Computed values

Task: estimate the PBEsol result for Nb15Cr [Cmmm].
Answer: unit cell volume (Z = 2) 546.1 Å³ and volume per atom 17.07 Å³

Task: estimate the vdW-DF result for SnHfO₄ [I4̄m2, No. 119].
Answer: unit cell volume 179.7 Å³, number of formula units Z 2 and volume per atom 14.98 Å³

Task: estimate the r2SCAN result for In₄NiCa [Cmcm, No. 63].
Answer: unit cell volume 537.1 Å³ and number of atoms in the cell 24

Task: estimate the PET-OMAD-S (machine-learned potential) result for Hf₂Te₃ [P2₁/m, No. 11].
Answer: unit cell volume (Z = 2) 265.4 Å³

Q: What does SevenNet-l3i5 (machine-learned potential) give for NbTaLu₂O₈ [P2, No. 3]?
A: The unit cell volume is 145.6 Å³ and the number of formula units Z is 1.

Q: What does PBEsol give for GeTiO4 [P-6m2]?
A: The unit cell volume (Z = 2) is 271.2 Å³ and the volume per atom is 22.60 Å³.

Q: What does MACE-MPA-0 (machine-learned potential) give for Ga₂PbO₄ [Ama2, No. 40]?
A: The unit cell volume is 445.1 Å³ and the number of atoms in the cell is 28.

Q: What does PET-OMat-S (machine-learned potential) give for Ru₂Sc₃Mg [P4/mmm, No. 123]?
A: The unit cell volume is 114.9 Å³ and the number of atoms in the cell is 6.